Calculations on NiZnAs in F-43m with PBEsol+DMFT yield a linear specific heat coefficient γ of 3.216 mJ/(mol K²).
Calculations on Cs2Y2Bi2S in I4/mmm with r2SCAN+rVV10 yield an E_hull of 0.0 meV/atom, a cohesive energy of 3.90 eV per atom, a DOS at the Fermi level of 0.28 per eV per atom, an unrenormalised electronic heat capacity coefficient of 4.62 mJ/(mol K²), a crystallographic density Dx of 5.49 g cm⁻³ and a ΔEf with SOC of -1.265 eV per atom.
With r2SCAN, harmonic, we obtain for Li2O in P-62m a high-to-low edge ratio of the lowest-lying vibrational band gap at the r2SCAN level (1 if no gap opens) of 1, a r2SCAN ZPE of 76.8 meV/atom and a lattice vibrational entropy (r2SCAN, T = 298 K) of 42.9 J/(mol K). As measured, Li2O (cubic, Fm-3m) has a standard entropy of 37.7 J/(mol K) (298 K).
With r2SCAN+rVV10, we obtain for amorphous (Al2O3)0.488(MgO)0.272(P2O5)0.112(SiO2)0.128 (remark: a learned potential made the glass) a vibrational entropy S_vib at 300 K of 1.66 k_B per atom and an energy of zero-point motion of 93.6 meV/atom.
With r²SCAN, we obtain for Ag5Ga4Sn in C2/m an E_hull of 97 meV/atom, a cohesive energy of 2.81 eV per atom, a DOS at the Fermi level of 0.32 per eV per atom, an unrenormalised electronic heat capacity coefficient of 7.5 mJ/(mol K²), a crystallographic density Dx of 8.53 g cm⁻³ and a ΔEf with SOC of 0.088 eV per atom.
Calculations on AgGa5 in P4/mmm with r²SCAN yield an E_hull of 125 meV/atom, a cohesive energy of 2.72 eV per atom, a DOS at the Fermi level of 0.37 per eV per atom, an unrenormalised electronic heat capacity coefficient of 5.16 mJ/(mol K²) and a crystallographic density Dx of 7.23 g cm⁻³.
With r²SCAN, we obtain for YMgCo in Cmcm an E_hull of 14 meV/atom, a cohesive energy of 3.63 eV per atom, a DOS at the Fermi level of 0.43 per eV per atom, an unrenormalised electronic heat capacity coefficient of 3.06 mJ/(mol K²) and a crystallographic density Dx of 4.33 g cm⁻³.
With PBEsol+DMFT, we obtain for V3Se2 in I4/mmm a linear specific heat coefficient γ of 9.070 mJ/(mol K²).
Calculations on TaCo6Ti5 in Cmmm (at 20 GPa) with PBEsol+DMFT yield a linear specific heat coefficient γ of 47.52 mJ/(mol K²).
Calculations on rhodium (Rh) in P6_3/mmc with r²SCAN yield an E_hull of 22 meV/atom, a cohesive energy of 5.42 eV per atom, a DOS at the Fermi level of 1.33 per eV per atom, an unrenormalised electronic heat capacity coefficient of 3.15 mJ/(mol K²) and a crystallographic density Dx of 12.44 g cm⁻³. In the lab, Rh (Fm-3m) shows a cohesive energy of 556.9 kJ/mol (atomisation enthalpy at 298 K) and a density of 12.41 g/cm³ (wrought metal). In the lab, Rh (fcc, Fm-3m) shows a Sommerfeld coefficient of 4.9 mJ/(mol K²).
Calculations on DyCuCd in P-62m with r²SCAN yield a S_vib at 50 K of 20.4 J/(mol K), a S_vib at 100 K of 55.2 J/(mol K), a S_vib at 200 K of 101.7 J/(mol K), a S_vib at 298 K of 130.5 J/(mol K), a S_vib at 600 K of 182.1 J/(mol K) and a S_vib at 1000 K of 220.2 J/(mol K).
Calculations on Hg2Ge2AsP3 in C2 with r²SCAN yield an isochoric molar heat capacity at 50 K of 64.8 J/(mol K), an isochoric molar heat capacity at 100 K of 112.8 J/(mol K), an isochoric molar heat capacity at 200 K of 164.0 J/(mol K), an isochoric molar heat capacity at 298 K of 181.6 J/(mol K), an isochoric molar heat capacity at 600 K of 194.4 J/(mol K) and an isochoric molar heat capacity at 1000 K of 197.6 J/(mol K).
With r2SCAN+rVV10, harmonic, we obtain for Ba5Bi2O2 in P4/mmm a high-to-low edge ratio of the lowest-lying vibrational band gap at the r2SCAN level (1 if no gap opens) of 1.07, a r2SCAN ZPE of 20.7 meV/atom and a lattice vibrational entropy (r2SCAN, T = 298 K) of 419.4 J/(mol K).
Calculations on V2MoSe4Te2 in P3m1 with PBEsol+DMFT yield a linear specific heat coefficient γ of 37.575 mJ/(mol K²).
Calculations on Ga2SbP in I-42d with r²SCAN yield a S_vib at 50 K of 14.4 J/(mol K), a S_vib at 100 K of 42.8 J/(mol K), a S_vib at 200 K of 92.0 J/(mol K), a S_vib at 298 K of 126.8 J/(mol K), a S_vib at 600 K of 193.2 J/(mol K) and a S_vib at 1000 K of 243.6 J/(mol K).
Calculations on FeNi2GaN in P4/mmm with r²SCAN yield an E_hull of 158 meV/atom, a cohesive energy of 4.50 eV per atom, a DOS at the Fermi level of 0.20 per eV per atom, an unrenormalised electronic heat capacity coefficient of 2.40 mJ/(mol K²) and a crystallographic density Dx of 8.00 g cm⁻³.
With PBEsol+DMFT, we obtain for MoCoCu2 in P4/mmm (lattice fixed to that of MoCoNi2) a linear specific heat coefficient γ of 21.240 mJ/(mol K²).
With r²SCAN, we obtain for Ti6PdSb in Pm-3 an E_hull of 4 meV/atom, a cohesive energy of 4.73 eV per atom, a DOS at the Fermi level of 0.75 per eV per atom, an unrenormalised electronic heat capacity coefficient of 14.16 mJ/(mol K²), a crystallographic density Dx of 6.37 g cm⁻³ and a ΔEf with SOC of -0.388 eV per atom.
With r²SCAN, we obtain for β-tantalum (Ta) in P4_2/mnm a specific heat capacity at 300 K of 0.137 J/g·K and an electronic contribution to the heat capacity of 0.5 J/(mol K).
With PBEsol+DMFT, we obtain for Zr2IrCo in P4/mmm a linear specific heat coefficient γ of 20.496 mJ/(mol K²).
Calculations on La4CuSn8 in Pmm2 with r²SCAN yield an E_hull of 15 meV/atom, a cohesive energy of 4.20 eV per atom, a DOS at the Fermi level of 0.44 per eV per atom, an unrenormalised electronic heat capacity coefficient of 13.7 mJ/(mol K²), a crystallographic density Dx of 7.04 g cm⁻³ and a ΔEf with SOC of -0.685 eV per atom.
With r²SCAN, we obtain for MoCo2Ru in P4/mmm an E_hull of 136 meV/atom, a cohesive energy of 5.23 eV per atom, a DOS at the Fermi level of 0.60 per eV per atom, an unrenormalised electronic heat capacity coefficient of 5.60 mJ/(mol K²) and a crystallographic density Dx of 10.45 g cm⁻³.
With r²SCAN, we obtain for YPd2Zn3 in P6/mmm an E_hull of 0.0 meV/atom, a cohesive energy of 3.46 eV per atom, a DOS at the Fermi level of 0.50 per eV per atom, an unrenormalised electronic heat capacity coefficient of 7.02 mJ/(mol K²) and a crystallographic density Dx of 8.15 g cm⁻³.
Calculations on CsGdCdTe3 in Cmcm with r2SCAN+rVV10 yield an isochoric molar heat capacity at 50 K of 90.6 J/(mol K), an isochoric molar heat capacity at 100 K of 129.0 J/(mol K), an isochoric molar heat capacity at 200 K of 144.0 J/(mol K), an isochoric molar heat capacity at 298 K of 147.0 J/(mol K), an isochoric molar heat capacity at 600 K of 148.8 J/(mol K) and an isochoric molar heat capacity at 1000 K of 149.4 J/(mol K).